Simulation summary

MACE-MPA-0 (machine-learned potential) gives Al2NP in R3m a unit cell volume (hexagonal axes) of 181.9 Å³ and a number of formula units Z of 3.
r2SCAN meta-GGA predicts that Al2IrCo2FeTi2 in P-4m2 has a unit cell volume (Z = 1) of 102.4 Å³.